{"compound": "tetragonal BaTeSe2", "space_group": "P4mm, no. 99", "method": "RPA@r2SCAN", "remark": "doubtful: it includes the strain energy of another functional's geometry", "formation energy [eV per atom]": -1.17}
{"compound": "orthorhombic In4Hf3Mg", "space_group": "Pmna, no. 53", "method": "r2SCAN", "formation energy [eV per atom]": -0.21}
{"compound": "rhombohedral ordered HfAs0.5P0.5", "space_group": "R3m, no. 160", "method": "LDA", "remark": "doubtful: it includes the strain energy of another functional's geometry", "formation energy [eV per atom]": -1.26}
{"compound": "tetragonal GeScGaTe4", "space_group": "I-4, no. 82", "method": "vdW-DF-cx", "formation energy [eV per atom]": -0.38}
{"compound": "tetragonal Cd2SrBaSb4", "space_group": "P4mm, no. 99", "system": "1 + 1 superlattice", "method": "PBEsol+D3(BJ)", "formation energy [eV per atom]": -0.64}
{"compound": "rhombohedral ordered Ga0.5Al1.5O3", "space_group": "R3, no. 146", "method": "r2SCAN", "formation energy [eV per atom]": -3.00}
{"compound": "Sr2IrRhIn4", "space_group": "Amm2", "method": "PET-OMat-S (machine-learned potential)", "formation energy [eV per atom]": -0.45}
{"compound": "InTe5", "space_group": "P-1", "method": "r2SCAN", "formation energy [eV per atom]": -0.11}
{"compound": "rhombohedral SnPbGe2Te4", "space_group": "R3m, no. 160", "method": "r2SCAN+rVV10", "formation energy [eV per atom]": -0.19}
{"compound": "aluminogermanate sodalite Al3Na4Ge3O12I", "method": "r2SCAN", "formation energy [eV per atom]": -2.37}
{"compound": "orthorhombic HgPbS2", "space_group": "Amm2, no. 38", "method": "rVV10", "formation energy [eV per atom]": -0.30}
{"compound": "Zr3Ru4Sn", "space_group": "R-3m", "method": "r2SCAN", "formation energy [eV per atom]": -0.69}
{"compound": "tetragonal Ir2YP", "space_group": "I41/amd, no. 141", "method": "r2SCAN", "formation energy [eV per atom]": -1.10}
{"compound": "trigonal ScSiSe3", "space_group": "P-31m, no. 162", "method": "r2SCAN", "formation energy [eV per atom]": -1.22}
{"compound": "Ba3OsN3", "space_group": "P63/m", "method": "r2SCAN", "formation energy [eV per atom]": -0.70}
{"compound": "hexagonal MoYB4", "space_group": "P6/mmm, no. 191", "method": "optB88-vdW", "remark": "doubtful: it includes the strain energy of another functional's geometry", "formation energy [eV per atom]": -0.53}